Simulation summary

* HfTe<sub>2</sub> (P-3m1): BEEF-vdW unit cell volume 96.90 Å³, number of atoms in the cell 3, volume per atom 32.30 Å³
* Sc<sub>2</sub>SbSe (P-6m2): PET-OMat-S (machine-learned potential) unit cell volume (4 atoms) 94.35 Å³
* SrGa<sub>2</sub>Si<sub>2</sub> (P-3m1): AM05 unit cell volume 109.7 Å³, number of formula units Z 1
* Pt (Cmcm): r²SCAN unit cell volume 61.92 Å³, number of atoms in the cell 4, volume per atom 15.48 Å³
* TiNbNi8Ga2 (P-1): r²SCAN unit cell volume 143.2 Å³, number of atoms in the cell 12, volume per atom 11.94 Å³
* AlBNP (R3m): GGA-PBEsol unit cell volume (hexagonal axes, 12 atoms) 137.3 Å³
* cuprostibite (Cu<sub>2</sub>Sb): GGA-PBEsol unit cell volume 94.65 Å³, number of atoms in the cell 6, volume per atom 15.78 Å³
* AlB2-type CaSi2 (P6/mmm): r²SCAN-L unit cell volume 60.29 Å³, number of formula units Z 1, volume per atom 20.10 Å³
* Ca<sub>2</sub>MgSb<sub>2</sub> (Pnma): r²SCAN unit cell volume 601.4 Å³, number of atoms in the cell 20
* SbAsS<sub>3</sub> (Pmn2<sub>1</sub>): PET-MAD-S 1.6+D3(BJ) (machine-learned potential) unit cell volume 471.2 Å³, number of atoms in the cell 20
* CSi<sub>7</sub> (R3): GGA-PBE unit cell volume (hexagonal axes) 382.6 Å³, number of atoms in the cell 24
* Y<sub>2</sub>GeP (Cmcm): r²SCAN unit cell volume 367.7 Å³, number of formula units Z 4, volume per atom 22.98 Å³